First-principles data

Task: estimate the r2SCAN+U+rVV10 shifted to the HSE06 gap result for HgMn$_5$Cl$_{12}$ (C2/m).
Answer: n$_∞$ 1.85, high-frequency relative permittivity 3.44, refractive index at a wavelength of 589 nm 1.89, double refraction at long wavelengths 0.053, double refraction for 589 nm light 0.058 and ν$_d$ 34

Q: What does r2SCAN shifted to the HSE06 gap give for Li2PaUO6 (R-3)?
A: The n$_∞$ is 1.98, the high-frequency relative permittivity is 3.90, the refractive index at a wavelength of 589 nm is 2.01, the double refraction at long wavelengths is 0.031, the double refraction for 589 nm light is 0.033 and the ν$_d$ is 39.

Task: estimate the r2SCAN+U shifted to the HSE06 gap result for HfGeVO$_6$ (P4$_2$nm).
Answer: n$_∞$ 2.19, high-frequency relative permittivity 4.78, refractive index at a wavelength of 589 nm 2.26, double refraction at long wavelengths 0.069, double refraction for 589 nm light 0.066 and ν$_d$ 21

Task: estimate the r2SCAN+rVV10 shifted to the HSE06 gap result for MgHgSe2 (Pmn21).
Answer: n$_∞$ 2.55, high-frequency relative permittivity 6.51, refractive index at a wavelength of 589 nm 2.83, double refraction at long wavelengths 0.060, double refraction for 589 nm light 0.086 and optical absorption edge at 1 μm⁻¹ (direct transitions only) 1.45 eV

Task: estimate the r2SCAN shifted to the HSE06 gap result for Sr3Te4O11 (P-1).
Answer: n$_∞$ 1.95, high-frequency relative permittivity 3.79, refractive index at a wavelength of 589 nm 2.00, double refraction at long wavelengths 0.113, double refraction for 589 nm light 0.133 and ν$_d$ 26

Task: estimate the r2SCAN+rVV10 shifted to the HSE06 gap result for C$_4$H$_{12}$Br$_4$CuN$_2$ (C2/c).
Answer: n$_∞$ 1.79, high-frequency relative permittivity 3.21, refractive index at a wavelength of 589 nm 2.13, double refraction at long wavelengths 0.125, double refraction for 589 nm light 0.415 and optical absorption edge at 1 μm⁻¹ (direct transitions only) 2.11 eV

Task: estimate the r2SCAN+rVV10 shifted to the HSE06 gap result for ScBr4 (C2/m).
Answer: n$_∞$ 1.84, high-frequency relative permittivity 3.40, refractive index at a wavelength of 589 nm 1.90, double refraction at long wavelengths 0.135, double refraction for 589 nm light 0.152 and ν$_d$ 19

Q: What does r2SCAN shifted to the HSE06 gap give for Rb2LaReN4 (I-4)?
A: The n$_∞$ is 2.25, the high-frequency relative permittivity is 5.04, the refractive index at a wavelength of 589 nm is 2.40, the double refraction at long wavelengths is 0.057, the double refraction for 589 nm light is 0.075 and the ν$_d$ is 9.7.

Task: estimate the r2SCAN shifted to the HSE06 gap result for Rb$_3$InSi$_5$O$_{12}$(OH)$_2$ (Cc).
Answer: n$_∞$ 1.56, high-frequency relative permittivity 2.43, refractive index at a wavelength of 589 nm 1.57, double refraction at long wavelengths 0.009, double refraction for 589 nm light 0.010 and ν$_d$ 73

Task: estimate the r2SCAN shifted to the HSE06 gap result for KCdAsF$_6$ (P312).
Answer: n$_∞$ 1.55, high-frequency relative permittivity 2.41, refractive index at a wavelength of 589 nm 1.58, double refraction at long wavelengths 0.045, double refraction for 589 nm light 0.049 and ν$_d$ 35

Task: estimate the r2SCAN+rVV10 shifted to the HSE06 gap result for CsBaNbSe$_4$ (P2$_1$/m).
Answer: n$_∞$ 2.34, high-frequency relative permittivity 5.47, refractive index at a wavelength of 589 nm 2.56, double refraction at long wavelengths 0.105, double refraction for 589 nm light 0.156 and optical absorption edge at 1 μm⁻¹ (direct transitions only) 2.71 eV

Task: estimate the r2SCAN shifted to the HSE06 gap result for AuCa2LiN2 (P4_2/mnm).
Answer: n$_∞$ 2.62, high-frequency relative permittivity 6.84, refractive index at a wavelength of 589 nm 3.31, double refraction at long wavelengths 0.151, double refraction for 589 nm light 0.677 and optical absorption edge at 1 μm⁻¹ (direct transitions only) 1.93 eV

Task: estimate the r2SCAN shifted to the HSE06 gap result for Hf$_3$Ni$_3$As$_4$ (I-43d).
Answer: n$_∞$ 4.64, high-frequency relative permittivity 21.5, refractive index at a wavelength of 589 nm 5.18, optical absorption edge at 1 μm⁻¹ (direct transitions only) 1.41 eV, computed absorption threshold measured from the band-gap energy 0.17 eV and optical absorption edge at 10 μm⁻¹ (direct transitions only) 1.65 eV

Task: estimate the r2SCAN shifted to the HSE06 gap result for Sr$_2$CaBN$_3$ (P4/mmm).
Answer: n$_∞$ 2.22, high-frequency relative permittivity 4.93, refractive index at a wavelength of 589 nm 2.43, double refraction at long wavelengths 0.463, double refraction for 589 nm light 0.584 and optical absorption edge at 1 μm⁻¹ (direct transitions only) 2.23 eV

Task: estimate the r2SCAN+rVV10 shifted to the HSE06 gap result for C$_{10}$H$_8$O$_4$N$_6$ (P-1).
Answer: n$_∞$ 1.83, high-frequency relative permittivity 3.34, refractive index at a wavelength of 589 nm 1.90, double refraction at long wavelengths 0.578, double refraction for 589 nm light 0.703 and ν$_d$ 14

Task: estimate the r2SCAN+U+rVV10 shifted to the HSE06 gap result for MnPaCl$_6$ (P-31m).
Answer: n$_∞$ 1.78, high-frequency relative permittivity 3.17, refractive index at a wavelength of 589 nm 1.83, double refraction at long wavelengths 0.142, double refraction for 589 nm light 0.201 and optical absorption edge at 1 μm⁻¹ (direct transitions only) 2.68 eV